compound	symmetry	system	method	remark	result
BiSbSeTe$_{2}$	-	Sn-for-Sb substitution (SnSb) in a sheet, on 1 of 7 sublattice sites	WC	-	net spin magnetization integrated over the cell 0.929 μB; maximum atom-resolved spin moment 0.108 μB
Si$_{3}$Ge$_{4}$	C2/m	at 4 GPa	r2SCAN	-	lattice parameter a 12.86 Å; cell length b 3.879 Å; lattice constant c 11.62 Å; density 4.319 g cm⁻³; average nearest-neighbor distance 2.357 Å; minimum first-shell coordination distance d$_{min}$ of Si 2.317 Å
Ag$_{2}$Au$_{6}$Zn$_{3}$	C2/m	-	r2SCAN	-	EFG V$_{zz}$ (Ag) -2.66 ×10²¹ V/m²; η of the EFG at Ag 0.60
BaAuIn2Ga	I4mm	-	r2SCAN	-	DOS at the Fermi level 0.37 per eV per atom
NbAlHfN3	P-3m1	ordering with P-3m1 symmetry, 33% of pairs unlike	r2SCAN	-	E$_{form}$ -1.4 eV per atom
hexagonal ZnIn$_{2}$S$_{4}$	P$\bar{3}$m1	(0001) surface, S termination above In, from the bulk band edges	r²SCAN+rVV10	-	E$_{vac}$ − E$_{CBM}$ 4.4 eV
GeSSe	P2$_{1}$/c	-	rVV10	-	cell volume per atom 26 Å3/atom
AlTi4Se8	F-43m	-	Meep, on r²SCAN	-	wire-grid polarisation extinction ratio for 248 nm light 30.0 dB; TM transmittance of the wire-grid polarizer at 248 nm 45 %
GdAuIn	P$\bar{6}$2m	-	r2SCAN	-	In 5s orbital occupancy per atom 1.2; occupied In 5s band center relative to the Fermi level -5.95 eV; In 5p orbital occupancy per atom 2.4; occupied In 5p band center relative to the Fermi level -2.73 eV
Ag5(PO4)Te	P4/nmm	electrons	HSE06 + SOC	-	Seebeck coefficient (1e+18 cm⁻³ doping, 300 K) -343 μV/K; Seebeck coefficient (1e+19 cm⁻³ doping, 300 K) -161 μV/K; Seebeck coefficient (1e+20 cm⁻³ doping, 300 K) -49 μV/K
Sn$_{2}$CGe	P6$_{3}$mc	-	HSE06	-	softest optical mode frequency at q = 0 (negative if unstable) 40.60 cm-1
NiAs-type CrTe	-	-	r2SCAN	-	DOS(E$_{F}$) 0.37 per eV per atom
RbTl$_{5}$Cl$_{6}$	C2/m	-	r²SCAN+rVV10	-	band-gap shift per unit pressure -135 meV/GPa; computed ∂E$_{g}$/∂(ln V) 3.21 eV; computed hydrostatic deformation potential of the lowest direct gap (dE/d ln V) 3.15 eV; K 23.7 GPa
C$_{8}$H$_{12}$N$_{2}$O$_{8}$Zn	P2$_{1}$/c	-	r²SCAN+rVV10	-	elastic shear modulus 9.6 GPa; tensile modulus 25.5 GPa; Poisson's ratio 0.32; density 1.96 g cm⁻³; K 20.5 GPa; universal elastic anisotropy index 3.4
CuAu-I-type MnPt	-	-	r2SCAN	-	E$_{form}$ -0.7 eV per atom
LaAgZn2	Fm-3m	-	r2SCAN	-	computed bandgap 0.0 eV
CdMnInCl5	C2/c	-	HSE06	-	computed direct band gap 3.85 eV
Rb2Hg3S4	Ibam	self-trapped hole	r²SCAN+rVV10	-	polaron self-trapping energy 0.24 eV; energy level above the valence band maximum 0.68 eV; lattice distortion energy 0.44 eV
La5Ir2Ge5	C2/m	-	r2SCAN	-	volume-normalised absorption cross-section of a small spherical particle in water over 400–700 nm 16 μm²/μm³; volume-normalised absorption cross-section of a small spherical particle in water over 700–1350 nm 6.8 μm²/μm³
Ti$_{6}$ZnSb	Pm$\bar{3}$	(211) surface	PBEsol	-	surface formation energy 1.9 J/m^2
β-RbMnCl$_{3}$·2H$_{2}$O	-	-	r²SCAN+U	-	electron effective mass for density of states calculations 0.45 m₀; CB effective density of states at 300 K 7.5e+18 cm⁻³; energy separation to the next conduction band of the same spin 0.13 eV; m$_{h}$* 31 m₀; hole density-of-states effective mass 13 m₀; effective density of states in the valence band at 300 K 1.2e+21 cm⁻³
CuRh2ThO6	Cmmm	temperature: 300	Boltzmann equation in PET-OMat, on a structure that the potential relaxed and DFT didn't	-	relative coherence contribution to the lattice thermal conductivity at 300 K (BTE, machine-learned potential) 2.04 %; four-phonon scattering rate normalized to the total rate for heat-carrying phonons at 300 K (BTE with MLP force constants) 5.6 %; MFP below which phonons contribute 50% of κ$_{lat}$ at 300 K (ML potential, BTE) 57.1 nm; a-axis lattice thermal conductivity at 300 K (BTE, machine-learned potential) 11.98 W/m·K; b-axis lattice thermal conductivity at 300 K (machine-learned interatomic potential, phonon BTE) 10.91 W/m·K; c-axis lattice thermal conductivity at 300 K from the Boltzmann transport equation with a machine-learned potential 14.70 W/m·K
GaCrSbO$_{6}$	P4$_{2}$nm	evaluated at temperature T = 600 K	r²SCAN+U	-	third-order anharmonic force in classically sampled thermal configurations as a percent of the harmonic force 19; 4ph percentage of the scattering rate of heat-carrying modes 6; 100 × κ$_{C}$/(κ$_{P}$ + κ$_{C}$) 11
Se2Br2	Aea2	-	r²SCAN+rVV10	-	E(VB) − E(VB−1) 0.00 eV
GeTa2O6	Cc	interstitial O	r²SCAN with HSE06 band edges	-	(+2/0) thermodynamic transition level above the valence band edge 1.05 eV; (+2/0) thermodynamic transition level below the conduction band edge 2.25 eV; (0/-2) thermodynamic transition level above the valence band edge 2.25 eV; (0/-2) thermodynamic transition level below the conduction band edge 1.05 eV
ScPd$_{5}$Au$_{2}$	Pbam	-	r2SCAN	-	PDOS(E$_{F}$) of scandium 3d orbitals per eV per atom of Sc 0.19; PDOS(E$_{F}$) of palladium 4d orbitals per eV per atom of Pd 0.22; PDOS(E$_{F}$) of gold 5d orbitals per eV per atom of Au 0.063
Cu$_{4}$Ti$_{7}$S$_{16}$	R3m	(10$\bar{1}$4) surface, Cu termination above Ti$_{4}$S$_{8}$ and, on the other side, CuTi$_{3}$S$_{8}$ termination above 2 Cu	r2SCAN	-	γ$_{avg}$ 0.42 J/m^2; azimuthally averaged mean surface stress (tensile > 0) 1.0 N/m
C$_{2}$H$_{5}$IN$_{6}$PbS	P2$_{1}$/c	-	r²SCAN+rVV10	-	hole density-of-states effective mass 3.2 m₀; effective density of states in the valence band at 300 K 1.4e+20 cm⁻³; E(VB) − E(VB−1) 0.01 eV
B$_{4}$PAsSb$_{2}$	R3m	-	r2SCAN	-	softest optical mode frequency at q = 0 (negative if unstable) 82.73 cm-1
SrIr$_{2}$In$_{2}$	I4/mmm	-	PBEsol	-	E$_{form}$ -0.3 eV per atom
DyPS4	I41/acd	Dy-site Ca (Ca_Dy), site at 0 0.25 0.38, multiplicity 8, Wyckoff letter a	r²SCAN with HSE06 band edges	further charges may be stable; 4f levels left out	(0/-1) thermodynamic transition level above the valence band edge 0.61 eV; (0/-1) thermodynamic transition level below the conduction band edge 2.60 eV
InAlP$_{2}$	P$\bar{4}$m2	+1% uniaxial deformation along [001]	r2SCAN	-	cell volume per atom 23 Å3/atom